Computed values

- Zr2AlC (P63/mmc, hexagonal), using the Nb2AlC cell parameters: PET-OMat-S (machine-learned potential) lowest optical phonon at the zone centre (negative if imaginary) 80.60 cm⁻¹
- Ba2LaSbO6 (Fm-3m): DFT (PBEsol) lowest optical phonon at the zone centre (negative if imaginary) -123.1 cm⁻¹
- Zr2TiS3H3Cl3 (Cm, monoclinic): r2SCAN+D3(BJ)-ATM lowest optical phonon at the zone centre (negative if imaginary) 139.2 cm⁻¹, mean electronic relative permittivity 7.037, long-wavelength refractive index (mean over directions) 2.653
- LaRhSi (P4/nmm): PET-OMat-S (machine-learned potential) lowest optical phonon at the zone centre (negative if imaginary) 92.79 cm⁻¹
- Pt7Ag (Fm-3m, cubic), using the Pt7Ni cell parameters: PET-OMat-S (machine-learned potential) lowest optical phonon at the zone centre (negative if imaginary) 84.91 cm⁻¹
- Bi2O2Te (bismuth oxytelluride) (I4/mmm, tetragonal), ε_biax = -1.6% in the (001) plane: DFT (r2SCAN) lowest optical phonon at the zone centre (negative if imaginary) 42.45 cm⁻¹
- La2SeO5 (Aem2), at 4 GPa: DFT (r2SCAN) lowest optical phonon at the zone centre (negative if imaginary) 25.64 cm⁻¹, mean electronic relative permittivity 3.855, long-wavelength refractive index (mean over directions) 1.963
- K4Na2AsP (P-6m2, hexagonal): DFT (r2SCAN) lowest optical phonon at the zone centre (negative if imaginary) 60.55 cm⁻¹